{"compound": "GaAlPSb", "space_group": "I212121", "method": "PBEsol", "cell volume V [Å³]": 388.4, "number of formula units Z": 4}
{"compound": "Pt₂PdGe", "space_group": "C2/m", "method": "r2SCAN", "cell volume V (16 atoms) [Å³]": 243.6}
{"compound": "ZnPdCl₄", "space_group": "C2/c", "method": "r2SCAN", "cell volume V (24 atoms) [Å³]": 595.9}
{"compound": "Cs₄MgCdSi₂", "space_group": "C2/m", "method": "r2SCAN", "cell volume V [Å³]": 665.5, "number of formula units Z": 2, "volume per atom [Å³]": 41.59}
{"compound": "Hf₃MoCN₃", "space_group": "Amm2", "method": "HISS+SOC", "cell volume V [Å³]": 181.5, "number of atoms in the cell": 16, "volume per atom [Å³]": 11.35}
{"compound": "MnP-type NiSi", "space_group": "Pnma", "method": "CHGNet 0.3.0 (machine-learned potential)", "remark": "doubtful: it relaxed to a cell whose proportions differ from the given one's by over 8%", "cell volume V [Å³]": 97.37, "number of formula units Z": 4}
{"compound": "Ga4SeS3", "space_group": "P3m1", "method": "PET-OMAD-S+D3(BJ) (machine-learned potential)", "cell volume V [Å³]": 167.2, "number of formula units Z": 1}
{"compound": "Au₂HgSiS₃Te", "space_group": "Cm", "method": "B3PW91", "cell volume V (16 atoms) [Å³]": 432.7, "volume per atom [Å³]": 27.04}
{"compound": "W₃Ag", "space_group": "P2/m", "method": "PET-MAD-S 1.6 (machine-learned potential)", "cell volume V (4 atoms) [Å³]": 64.88, "volume per atom [Å³]": 16.22}
{"compound": "In₂Al₂P₃As", "space_group": "Amm2", "method": "PET-OMat-S (machine-learned potential)", "cell volume V (16 atoms) [Å³]": 385.7}
{"compound": "PuCl₃", "space_group": "P6₃/m", "method": "LDA+U", "cell volume V (8 atoms) [Å³]": 187.4}
{"compound": "AgCuIn₂Se₄", "space_group": "Aem2", "method": "PBE", "cell volume V [Å³]": 873.9, "number of atoms in the cell": 32, "volume per atom [Å³]": 27.31}